Compound; Symmetry; Case; Functional; Remark; Result
Ruddlesden-Popper Sr3Fe2O6; I4/mmm, No. 139; at 300 K; r2SCAN+U; -; "50% quantile of the κ_L-weighted phonon frequency distribution 74 cm⁻¹; 90% quantile of the κ_L-weighted phonon frequency distribution 318 cm⁻¹"
monoclinic AuSbTe; C2/c, No. 15; -; r2SCAN+rVV10; -; atomic volume 27.2 Å^3/atom
Cs2NaVO4; P21/m; (010) surface, 9.2 Å film; HSE03+SOC; -; computed min. direct gap 4.609 eV
orthorhombic Ca2Ni2Si; Fdd2, No. 43; -; r²SCAN; metallic, and in good metals electrons carry most of the heat; "B/G 2.22; v_l 5.35 km/s; transverse elastic wave velocity v_t 2.84 km/s; average sound velocity 3.17 km/s; Debye temperature 357 K; minimum lattice thermal conductivity 0.87 W m-1 K-1"